Computed values

At the r²SCAN+rVV10 level, Ti₂Ni₄P₃ in P3̄m1 shows a volume of the unit cell (9 atoms) of 111.7 Å³ and a volume per atom of 12.41 Å³.
According to PET-OMAD-S (machine-learned potential), TiNbN₂ in P6̄m2 has a volume of the unit cell (Z = 1) of 40.34 Å³.
At the GGA-PBEsol level, Ag₇Cu₂ in P3̄m1 shows a volume of the unit cell (Z = 1) of 140.2 Å³.
At the r²SCAN+rVV10 level, CuC₅O₂N₂H₃Br in Pmc2₁ shows a volume of the unit cell of 334.9 Å³, a number of atoms in the cell of 28 and a volume per atom of 11.96 Å³.
At the r²SCAN+U level, Rb₂Co₂O₅ in Fdd2 shows a volume of the unit cell of 1282 Å³ and a number of atoms in the cell of 72.
At the LDA level, ZrCu in Pm3̄m shows a volume of the unit cell of 32.67 Å³ and a number of atoms in the cell of 2.
According to r²SCAN, SnGeS₂ in P4/mmm has a volume of the unit cell of 88.55 Å³ and a number of formula units Z of 1.
According to r²SCAN+D4, Ge₂Se₃Cl₂ in Imm2 has a volume of the unit cell of 394.1 Å³ and a number of atoms in the cell of 14.
According to HISS, BeCd₃SeTe₃ in Cm has a volume of the unit cell (Z = 2) of 476.3 Å³.
According to GGA-PBEsol, ZrPd2Zn in I4/mmm has a volume of the unit cell (Z = 2) of 125.5 Å³.
According to r²SCAN+rVV10, PbCl2-type SnCl₂ has a volume of the unit cell of 314.3 Å³, a number of atoms in the cell of 12 and a volume per atom of 26.19 Å³.
According to PET-MAD-S 1.6 (machine-learned potential), Ba2Hf2P3Br3 in P-6m2 has a volume of the unit cell (Z = 1) of 281.2 Å³.
According to r²SCAN, Mg₂SeTe in R3m has a volume of the unit cell (hexagonal axes) of 357.4 Å³, a number of formula units Z of 3 and a volume per atom of 29.79 Å³.
At the r²SCAN level, GdCo₂Ni₄Si₄ in C2/m shows a volume of the unit cell of 268.8 Å³, a number of atoms in the cell of 22 and a volume per atom of 12.22 Å³.
According to LDA, trigonal Te in P3121 has a volume of the unit cell (3 atoms) of 92.76 Å³ and a volume per atom of 30.92 Å³.
According to GGA-PBEsol, EuAu3Ga in I4mm has a volume of the unit cell of 205.2 Å³ and a number of atoms in the cell of 10.